Simulation summary

Zr3Ag5 (space group P4/mmm, no. 123) by r2SCAN => average Bader volume per Zr atom 20.5 Å3, average Bader volume per Ag atom 18.8 Å3
TiNbGaN (space group P-6m2, no. 187) by r2SCAN => plasma energy ħω_p 4.25 eV, √⟨v_F²⟩ 3.95 ×10⁵ m/s, resistivity–mean free path product (ρλ) 11.7 ×10⁻¹⁶ Ω m², minimum plasma frequency 2.59 eV, largest intraband plasma frequency 4.87 eV, ρ0λ along the best axis 9.12 ×10⁻¹⁶ Ω m²
Th2N2S (space group P-3m1), holes by HSE06 + spin-orbit coupling => Seebeck coefficient at room temperature and a carrier concentration of 1e+18 cm⁻³ 629 uV/K, Seebeck coefficient at room temperature and a carrier concentration of 1e+19 cm⁻³ 431 uV/K, Seebeck coefficient at room temperature and a carrier concentration of 1e+20 cm⁻³ 235 uV/K, Seebeck coefficient at room temperature and a carrier concentration of 1e+21 cm⁻³ 60 uV/K
Ba3Ni2Zn4 (space group C2/m) by r2SCAN => plasma energy ħω_p 3.03 eV, √⟨v_F²⟩ 3.60 ×10⁵ m/s, resistivity–mean free path product (ρλ) 21.2 ×10⁻¹⁶ Ω m², minimum plasma frequency 2.16 eV, largest intraband plasma frequency 3.59 eV, ρ0λ along the best axis 17.2 ×10⁻¹⁶ Ω m²
wurtzite LiBr (space group P63mc) by HSE06 => theoretical electronic band gap 6.1 eV; vs experimental value: LiBr (NaCl structure, Fm-3m): band gap 7.6 eV
Ca4ZnSi7 (space group P-6m2, no. 187), spin-orbit: if heavy by r²SCAN with the coupling to phonons => r2SCAN electronic specific heat coefficient γ, including any spin-orbit correction 26.80 mJ/(mol K²)
PbSn2ZnS4 (space group Cm, no. 8), -1.5% (100) biaxial strain by PBEsol => softest optical mode frequency at q = 0 (negative if unstable) 49.66 cm-1
Ag2HgSnSe2S2 (space group C2, no. 5), p-type carriers by r²SCAN + spin-orbit coupling (remark: The undoped crystal's own electrons and holes change the coefficient by 10 μV/K or more up to 10¹⁸ per cm³ at 300 K, up to 10¹⁹ at 600 K and up to 10²⁰ at 900 K, and the second set's often at heavier doping and lower temperature too. Those values, of which some even have their sign reversed, hang on the gap, and on giving electrons and holes the same relaxation time. r2SCAN usually makes a gap too narrow. HSE06 gives these bands a gap of 0.74 eV) => maximum S²σ/τ at room temperature 15 ×10¹⁰ W/(m K² s), maximum S²σ/τ at 600 K 43 ×10¹⁰ W/(m K² s), maximum S²σ/τ at 900 K 64 ×10¹⁰ W/(m K² s)